Calculations on NbV3O10 [No. 1] with PBEsol yield a volume of the conventional unit cell of 264.4 Å³ and a number of formula units Z of 1.

Calculations on EuTe [No. 216] with r2SCAN+rVV10 yield a cell volume of 386.8 Å³ and a number of atoms in the cell of 8.